Computed values

SmGd (P63/mmc, #194) / DFT (PBEsol) / cell volume: 130.2 Å³ / number of atoms in the cell: 4
TiZrO4 (R-3m) / DFT (PBEsol) / volume of the conventional unit cell (hexagonal axes): 179.8 Å³ / number of formula units Z: 3 / volume per atom: 9.987 Å³
CoNb2(P2O7)3 (P21/c, #14) / r2SCAN+U / volume of the unit cell (Z = 2): 797.4 Å³
Rb2CaH2Cl2 (P4/mmm, #123) / PET-MAD-S 1.6+D3(BJ) (machine-learned potential) / unit cell volume (7 atoms): 203.5 Å³